Task: estimate the r2SCAN result for Co83B17 amorphous alloy (at.%) (remark: a learned potential made the glass; some cells are partly ordered).
Answer: mass per unit volume 8.48 g cm⁻³

Task: estimate the r2SCAN result for a (114) slab of Ni4SiB (Pnma, #62) (spin-restricted).
Answer: γ_surf 2.05 J/m^2

Task: estimate the HSE06 with spin–orbit coupling result for YAsSe (Pnma, #62).
Answer: intrinsic carrier density at 300 K 1.1e+18 per cm³, intrinsic carrier density at 600 K 7.1e+18 per cm³ and intrinsic carrier density at 900 K 1.8e+19 per cm³

Task: estimate the r2SCAN result for Rb6O5PCl (F-43m, #216).
Answer: per-atom electron population of the occupied Cl(3p) states 5.8 and Cl 3p-band center vs. VBM (occupied states) -3.16 eV

Q: What does r2SCAN give for the tantalum oxide TaO2 (I41/a, #88) (for T = 600 K)?
A: The third-order force as a percentage of the second-order force for classical thermal displacements is 21, the percentage of the inverse lifetime of heat-carrying phonons due to four-phonon collisions is 7 and the coherences' conductivity κC as a percentage of total lattice thermal conductivity is 17.

Task: estimate the r2SCAN result for a (212) slab of Zr-Ni-Zn compound ZrNiZn4 (Pmma, #51) (spin-restricted).
Answer: γ_surf 1.68 J/m^2

Q: What does Stillinger-Weber (force field) give for Hg2CdTeSSe (P21, #4) (remark: without LO-TO splitting)?
A: The highest optical phonon frequency at Γ is 342 cm-1.

Task: estimate the r²SCAN+rVV10 result for C19H13ClN2 (P-1, #2).
Answer: mean Bader effective charge QB of C 0.11 e, mean Bader effective charge QB of H 0.06 e, mean Bader effective charge QB of N -1.29 e and mean Bader effective charge QB of Cl -0.25 e

Task: estimate the r2SCAN result for the Ag-Zn-Ga compound Ag3Zn2Ga2 (C2/m, #12).
Answer: average volume per atom 16.3 A^3/atom

Q: What does r2SCAN give for the barium lanthanum fluoride BaLa2F8 (P4/mmm, #123)?
A: The unsigned quadrupole coupling constant (QCC) of La is 32.5 MHz, the highest pure quadrupole resonance frequency of lanthanum is 6.51 MHz, the zz component of the F electric-field-gradient tensor in its principal axis system is -2.30 ×10²¹ V/m² and the asymmetry parameter η of the F EFG tensor is 0.62.

Q: What does r²SCAN+rVV10 give for C16H15ClN2O2S (P-1)?
A: The energy above the ground-state hull is 194 meV per atom, the cohesive energy is 4.99 eV per atom and the theoretical density is 1.53 g cm⁻³.

Task: estimate the r2SCAN result for the V-Au compound V3Au2 (I4/mmm, #139).
Answer: shear modulus G 51.3 GPa, elastic modulus 138 GPa, Poisson's ratio ν 0.34, theoretical density 12 g cm⁻³, bulk modulus (K) 146 GPa and universal anisotropy index A^U 1.0

Q: What does HSE06 give for K2TaAlO6 (P4/mmm) (P4/mmm order with 33% unlike pairs) (remark: doubtful: it includes the strain energy of another functional's geometry)?
A: The configurational energy (Fm-3m ordering taken as zero) is 24.33 meV per atom.

Q: What does r²SCAN+rVV10 give for the strontium thorium sulfide Sr3ThS7 (Imm2, #44)?
A: The electron effective mass m* is 0.54 m₀.

Q: What does r²SCAN with HSE06 band edges give for the F_Se defect in Al2Cu2TeSe3 (C2, #5) (4c position, (x, y, z) = (0.25, 0.26, 0.75))?
A: The free-to-bound emission linewidth at 300 K (hole capture in charge state -1) is 0.30 eV.

Q: What does r2SCAN give for AgSc(SeO4)2 (R-3)?
A: The zz component of the Ag electric-field-gradient tensor in its principal axis system is 2.44 ×10²¹ V/m², the asymmetry parameter η of the Ag EFG tensor is 0.00, the zz component of the Sc electric-field-gradient tensor in its principal axis system is -1.12 ×10²¹ V/m², the asymmetry parameter η of the Sc EFG tensor is 0.00, the unsigned quadrupole coupling constant (QCC) of Sc is 5.94 MHz and the highest pure quadrupole resonance frequency of scandium is 1.27 MHz.

Q: What does r²SCAN+rVV10 give for the potassium americium chloride K2AmCl8 (C2/m, #12)?
A: The electron effective mass me* along the b direction is 30 m₀.

Task: estimate the HSE12s result for stannite-type HgCu2GeS4.
Answer: calculated energy gap 1.44 eV
Measurements on HgCu2GeS4 (high-temperature orthorhombic, Pmn21) find a band gap of 1.6 eV.

Task: estimate the LDA result for Ga2MgSeSTe2 (P1, #1).
Answer: electron effective mass m* 0.18 m₀

Task: estimate the r²SCAN+rVV10 result for Fm-3m Al(111) on P63/mmc LaSeF(0001) (remark: this method failed a lab check: work of separation).
Answer: separation work 0.523 J/m^2

Task: estimate the r2SCAN result for the Tb-Ag-In compound TbAg2In (Fm-3m, #225).
Answer: CIELAB lightness L* 80, a* (CIELAB colour) -4, b* coordinate in CIELAB colour space 9 and C* (CIELAB color) 10

Q: What does HSE06 with spin–orbit coupling give for Na3As-type Li3P?
A: The intrinsic carrier density at 900 K is 2.7e+16 per cm³.

Q: What does r2SCAN give for the Cr-Ni-Rh compound CrNiRh (Imm2, #44)?
A: The worst-axis resistivity scaling figure of merit ρ0 × λ is 13.1 ×10⁻¹⁶ Ω m².

Task: estimate the r2SCAN result for the vanadium cobalt phosphide VCoP2 (P-3m1, #164).
Answer: bulk modulus 140 GPa